Compound & Space group & Case & Method & Remark & Result \\
\hline
orthorhombic B$_{4}$PAsSb$_{2}$ & Pmm2 & - & DFT-LDA & without LO-TO splitting & top optical phonon 714 cm⁻¹ \\
Ca4As3 & Pbam & - & r²SCAN+rVV10 & - & energy above hull 0.0 meV/atom; cohesive energy 3.96 eV/atom; density 3.58 g/cm³ \\
monoclinic CsCdInBr$_{2}$Cl$_{4}$ & C2 & - & TM & - & energy of formation -1.41 eV per atom \\
monoclinic Ba$_{2}$AsTe$_{4}$ & P2$_{1}$/m & - & r²SCAN+rVV10 & - & states at the Fermi level 0.16 per eV per atom \\
monoclinic Na$_{2}$CrCl$_{6}$ & P2$_{1}$/c & - & r²SCAN+U & - & electron mass (along c) 1.9 m_e; electron mass (along b) 4.5 m_e; electron mass (normal to the bc plane) 15 m_e \\
RuAl (110)/1L-MoTe$_{2}$ junction & - & - & r²SCAN+rVV10 & - & unrelaxed work of separation 1.65 J/m²; spacing 2.58 Å; work function of the contact 4.85 eV; change of vacuum level on adding the sheet -0.563 eV \\
cubic Mn$_{2}$FeRu & F$\bar{4}$3m & - & r²SCAN & - & largest spin moment within a sphere 3.72 μB \\
cubic Y$_{2}$MgSe$_{4}$ & Fd$\bar{3}$m & - & r²SCAN+rVV10 & - & highest phonon frequency 292 cm-1; highest longitudinal phonon frequency at gamma 292 cm-1; mean phonon frequency 151 cm-1; Debye temperature of the mean phonon frequency 290 K; widest phonon gap 0 cm-1; zero point energy 28.2 meV/atom \\
RbCdI2Cl & P21/m & - & r²SCAN+rVV10 & - & energy above hull 48 meV/atom; cohesive energy 2.60 eV/atom; density 4.27 g/cm³; formation energy with spin-orbit coupling -1.312 eV/atom \\
monoclinic CuAuTe$_{2}$ & C2/m & - & r²SCAN+rVV10 & elastically unstable & elastic constant (C11) 40.6 GPa; elastic constant (C12) 13.2 GPa; elastic constant (C13) 28.1 GPa; elastic constant (C22) 102 GPa; elastic constant (C23) 31.5 GPa; elastic constant (C33) 70.7 GPa \\
tetragonal Zr$_{2}$Pt$_{2}$AlSb & I$\bar{4}$2d & - & r²SCAN & - & electron density of states mass 1.3 m_e; effective density of conduction states at 300 K 3.7e+19 per cm³; distance to the next conduction band 0.00 eV; hole mass 2.0 m_e; hole density of states mass 6.7 m_e; effective density of valence states at 300 K 4.4e+20 per cm³ \\
orthorhombic MoRhAg & Imm2 & - & r²SCAN & - & energy of formation 0.21 eV per atom \\
triclinic BaBiVO$_{5}$ & P$\bar{1}$ & holes & HSE06 with spin–orbit coupling & - & Seebeck coefficient at 900 K (doping 1e+18 per cm³) 740 μV/K; Seebeck coefficient at 900 K (doping 1e+19 per cm³) 541 μV/K; Seebeck coefficient at 900 K (doping 1e+20 per cm³) 343 μV/K; Seebeck coefficient at 900 K (doping 1e+21 per cm³) 148 μV/K \\
Ni2Pt2Cu & Immm & - & r²SCAN & - & nearest neighbours (Ni–Ni) 2.48 Å; nearest neighbours (Pt–Cu) 2.51 Å \\
NiAs-type MgSe & P63/mmc & - & DD-RSH-CAM with spin-orbit coupling & - & calculated excess of the least direct gap over the band gap by DD-RSH-CAM 0.15 eV \\
NiAgIn & Cmcm & - & r²SCAN & - & plasma frequency 6.22 eV; rms Fermi velocity 7.17 ×10⁵ m/s; resistivity times mean free path 9.50 ×10⁻¹⁶ Ω m²; lowest plasma frequency 5.59 eV; highest plasma frequency 6.77 eV; resistivity times mean free path along best axis 8.51 ×10⁻¹⁶ Ω m² \\
orthorhombic AgTe$_{3}$I & Pmna & - & r²SCAN+rVV10 & - & energy above hull 2 meV/atom; cohesive energy 2.54 eV/atom; density 6.01 g/cm³; formation energy with spin-orbit coupling -0.109 eV/atom \\
Zn2CoMnO4 & P3m1 & - & r²SCAN+U & - & volume 12.2 Å³ per atom \\
NiN & F-43m & - & r²SCAN & - & energy of formation 0.39 eV per atom \\
film of ScS (100) [Fm$\bar{3}$m] on Ga$_{2}$O$_{3}$ (100) [C2/m] & - & - & r²SCAN+rVV10 with HSE06 band edges & this method failed a lab check: a barrier's change between two metals on one substrate & electron barrier -0.14 eV; hole barrier 4.30 eV \\
rhombohedral CsNaLiP & R3m & lattice fixed to that of CsNaLiAs & r²SCAN & - & calculated smallest direct gap 0.503 eV \\
orthorhombic Li$_{2}$CaRuF$_{8}$ & Cmmm & - & r²SCAN & - & field gradient Vzz (Li) 0.059 ×10²¹ V/m²; field gradient's asymmetry (Li) 0.41; quadrupole coupling size (Li) 0.057 MHz; highest NQR line (Li) 0.029 MHz; field gradient Vzz (Ca) 5.45 ×10²¹ V/m²; field gradient's asymmetry (Ca) 0.92 \\
rhombohedral Co$_{5}$AlO$_{8}$ & R$\bar{3}$m & - & r²SCAN+U & - & energy of formation -1.69 eV per atom \\
orthorhombic LuScSe$_{2}$BrCl & Pmm2 & - & r²SCAN+D3(BJ) & doubtful & lowest optical phonon at the zone centre (negative if imaginary) 60.11 cm⁻¹ \\